MgPb₃SeSTe₂ (Pm, no. 6); PBEsol; formation energy -0.5 eV atom⁻¹
Ca₂Fe₂Sn₂C (C2/m, no. 12); PET-OMat-S (machine-learned potential); formation energy -0.2 eV atom⁻¹
Ir₂ZnSi (P4/mmm, no. 123); r2SCAN; formation energy -0.5 eV atom⁻¹
CsLiZn₃O₄ (Cm, no. 8); r2SCAN; formation energy -1.6 eV atom⁻¹